Computed values

## intermetallic YAu2Al2 (space group #129)
r2SCAN results
ΔE_hull: 0.0 meV per atom
E_coh: 4.42 eV per atom
D(EF): 0.40 per eV per atom
bare Sommerfeld coefficient: 4.70 mJ/(mol K²)
density: 9.16 g cm⁻³
ΔEf with SOC: -0.820 eV per atom

## Pt
Eliashberg theory (on r2SCAN's linear response, with PBEsol's spin-orbit correction) results
Sommerfeld constant from r2SCAN with any spin-orbit coupling correction included: 6.33 mJ/(mol K²)
superconducting transition temperature from anisotropic Eliashberg theory in r2SCAN, including any correction for spin-orbit coupling: 1.8 K
electron-phonon coupling parameter λel-ph: 0.574
isotropic Eliashberg Tc (r2SCAN, SOC-corrected where applicable): 1.4 K
r2SCAN London penetration depth λL in the clean limit, including any SOC correction: 33 nm
clean-limit coherence length (r2SCAN, with any SOC correction): 270 nm
observed: Sommerfeld coefficient 6.7 mJ/(mol K²) (calorimetry), electron–phonon coupling constant 0.6 (empirical, from tunnelling, Tc and specific heat)

## intermetallic VGaSn (space group #62)
r2SCAN results
ΔE_hull: 84 meV per atom
E_coh: 3.71 eV per atom
D(EF): 0.38 per eV per atom
bare Sommerfeld coefficient: 2.70 mJ/(mol K²)
density: 6.96 g cm⁻³
ΔEf with SOC: -0.116 eV per atom

## wolframite-type ScNbO4 (space group P2/c)
r2SCAN results
heat capacity at 50 K and constant volume: 10.8 J/(mol K)
heat capacity at 100 K and constant volume: 39.6 J/(mol K)
heat capacity at 200 K and constant volume: 87.0 J/(mol K)
heat capacity at 298 K and constant volume: 111.6 J/(mol K)
heat capacity at 600 K and constant volume: 138.0 J/(mol K)
heat capacity at 1000 K and constant volume: 145.2 J/(mol K)